Calculated properties

According to PBEsol, CdCsMgRbSb2 (Pmm2) (m/n superlattice, m = 1, n = 1) has a mean atomic volume of 34.3 A^3/atom.
At the r²SCAN+rVV10 level, amorphous Ge32Se35Te33 (remark: a learned potential made the glass) shows a mean Born effective charge (BEC) on germanium atoms of 2.26 e, a mean Born effective charge (BEC) on selenium atoms of -1.51 e and a mean Born effective charge (BEC) on tellurium atoms of -0.59 e.
At the r2SCAN level, LaRh2In (P63/mmc) shows a R(450 nm) of 54 %, a R(550 nm) of 59 %, a R(633 nm) of 57 % and a R(650 nm) of 56 %.
According to r²SCAN+rVV10, LiPoTl (P4/nmm) has a formation energy relative to the convex hull of 8 meV per atom, a crystal binding energy relative to isolated atoms of 2.74 eV atom⁻¹, a crystal density of 7.82 g/cm3 and an E_form (SOC) of -0.512 eV atom⁻¹.
At the r2SCAN level, CsH5Rb2Zn (I4/mcm) shows a formation energy relative to the convex hull of 2 meV per atom, a crystal binding energy relative to isolated atoms of 2.02 eV atom⁻¹ and a crystal density of 3.32 g/cm3.
According to HSE06, AsBO5Pb (P3_1) (temperature: 300) has a phonon thermal conductivity along c at 300 K from Boltzmann transport calculations with the HSE06 hybrid functional of 2.22 W/(m·K).
According to r2SCAN, As2CuYb (P4/nmm) has a calculated Eg (with SOC) of 0.00 eV.
At the HSE06 level, an Ag interstitial defect (Ag_i) in amorphous ZrSiO4 (average over sites) (remark: this method failed its lab check; a learned potential made the glass) shows an effective Hubbard correlation energy U of the defect in the +1 charge state of 4.26 eV and an effective Hubbard correlation energy U of the defect in the 0 charge state of -0.20 eV.
At the r2SCAN level, Cs3K(O2)3 (R-3c) shows a Vzz(Cs) of -7.21 ×10²¹ V/m², a ηQ(Cs) of 0.74, a size of the Cs NMR quadrupolar coupling CQ of 0.598 MHz, a highest nuclear quadrupole resonance frequency of cesium of 0.121 MHz, a Vzz(K) of -0.85 ×10²¹ V/m² and a ηQ(K) of 0.00.
At the r2SCAN level, MgPtY (Pnma) shows a first-neighbor distance r(Mg–Pt) of 2.76 Å and a first-neighbor distance r(Y–Pt) of 2.96 Å.
According to r2SCAN, AcC2NaO6 (Pmc2_1) has a formation energy relative to the convex hull of 0.0 meV per atom, a crystal binding energy relative to isolated atoms of 6.02 eV atom⁻¹, a crystal density of 4.82 g/cm3 and an E_form (SOC) of -2.329 eV atom⁻¹.
At the r²SCAN+rVV10 with HSE06 band edges level, rhombohedral trifluoride-structured AlF3(01−12) with an Al(001) overlayer shows an n-type SBH of 2.22 eV.
At the r2SCAN level, GeHgO4Rb2 (I-4) shows a rubidium 4p occupation number per atom of 6.0, a centroid of the occupied Rb 4p PDOS (E_VBM = 0) of -9.47 eV, a mercury 5d occupation number per atom of 9.9, a centroid of the occupied Hg 5d PDOS (E_VBM = 0) of -4.95 eV, a germanium 4s occupation number per atom of 0.5 and a centroid of the occupied Ge 4s PDOS (E_VBM = 0) of -6.44 eV.
According to r2SCAN, Ge3SSe2Y6 (C2/m) has a Vzz(Se) of -3.04 ×10²¹ V/m², a ηQ(Se) of 0.18, a Vzz(S) of -1.35 ×10²¹ V/m², a ηQ(S) of 0.38, a size of the S NMR quadrupolar coupling CQ of 2.26 MHz and a highest nuclear quadrupole resonance frequency of sulfur of 1.16 MHz.
According to r²SCAN+rVV10, CaP6Pa2Sr3 (C2/m) has a protactinium 6d occupation number per atom of 3.0, a protactinium 5f occupation number per atom of 1.6, a centroid of the occupied Pa 5f PDOS (E_VBM = 0) of -0.54 eV, a phosphorus 3p occupation number per atom of 4.2 and a centroid of the occupied P 3p PDOS (E_VBM = 0) of -1.13 eV.
At the HSE06 level, H2LiN (Cm) shows a calculated energy gap of 4.00 eV.
At the r²SCAN with HSE06 band edges level, an In dopant on a Sn site (InSn) in Ag2GeS4Sn (Pmn2_1) (in the growth regime where the defect forms most readily) shows a defect formation energy at the valence band maximum (q = +1) of 0.33 eV, a defect formation energy at the valence band maximum (q = 0) of 1.06 eV and a defect formation energy at the valence band maximum (q = -1) of 2.00 eV.
According to r2SCAN, Rb2In2B2P4O16(OH)2 (P-1) has an effective mass of electrons of 0.62 m_e.
According to r²SCAN+rVV10, CdHg2S2Se (Imm2) has a formation energy per atom of -0.38 eV atom⁻¹.
At the r²SCAN+rVV10 level, DyPaS4 (P2/m) shows an in-plane electron mass of 3.5 m_e, an electron density-of-states effective mass of 6.5 m_e, an effective density of states for electrons at T = 300 K of 4.1e+20 per cm³, a ΔE to next CB of 0.01 eV, a hole mass of 1.0 m_e and an in-plane hole effective mass m*h,∥ of 0.87 m_e.
According to r2SCAN, AuFe4Zr5 (P4/mmm) has a largest magnetic moment from the spin density integrated over an atomic sphere of 2.02 Bohr magnetons.
According to r²SCAN+rVV10, Sr2LaFeRu2O9 (P-3m1) (remark: doubtful: it includes the strain energy of another functional's geometry) has a ΔH_mix relative to Sr2LaFe3O9 (P-3m1) and Sr2LaRu3O9 (P-3m1) of -53.03 meV per atom.
At the r2SCAN level, B19 MoPt (T/K = 600) shows a median heat-carrier MFP of 12 nm, a κ-weighted median phonon speed of 2.2 km/s and a median lifetime of heat-carrying phonons of 5.8 ps.
At the r2SCAN level, Ir6TiV (P4/mmm) shows an absorption cross section per unit volume of a small sphere in water from 400 to 700 nm of 6.0 μm²/μm³ and an absorption cross section per unit volume of a small sphere in water from 700 to 1350 nm of 2.6 μm²/μm³.
According to r2SCAN, HfTiO4 (P-1) has an average net Bader charge per Hf atom of 2.74 e, an average net Bader charge per Ti atom of 2.36 e and an average net Bader charge per O atom of -1.27 e.
At the r2SCAN level, Pd6Sb2As (P-62m) shows an unscreened Drude plasma frequency ħω_p of 5.04 eV, a lowest of the three principal unscreened plasma energies of 4.54 eV, a lowest plasmon excitation energy of 17.83 eV, a Q_LSP (−ε′/ε″) at 633 nm of 0.29, a solar energy absorption of an opaque layer of 40 % and a daylight transmission at 10 nm thickness of 30 %.
According to r2SCAN, Zr2Fe5B4 (Fmmm) has a mean atomic volume of 11.0 A^3/atom.
According to HSE06, AuBaBi (P-6m2) has a calculated Eg (with SOC) of 0.00 eV.
According to r²SCAN+rVV10, AgBrCl2Pb (P2_1/m) has a centroid of the occupied Br 4p PDOS (E_VBM = 0) of -2.13 eV, a chlorine 3p occupation number per atom of 5.5 and a centroid of the occupied Cl 3p PDOS (E_VBM = 0) of -2.23 eV.
According to r²SCAN with the coupling to phonons, B4Mg3O (P-3m1) (spin-orbit: if heavy) has a γ (r2SCAN, with SOC correction if any) of 4.87 mJ/(mol K²).
At the HSE06 level, Rb2S4Zn3 (Ibam) shows a high-frequency dielectric constant of 4.08, an optical index n of 2.02, a birefringence Δn of 0.150, a sub-gap reflectivity R of 0.114 and an electronic dipole polarizability of 26.1 Å³ per formula unit.
According to r2SCAN, CeCs2O12W3 (R-3m) has a formation energy relative to the convex hull of 49 meV per atom, a crystal binding energy relative to isolated atoms of 6.09 eV atom⁻¹, a crystal density of 6.39 g/cm3 and an E_form (SOC) of -2.565 eV atom⁻¹.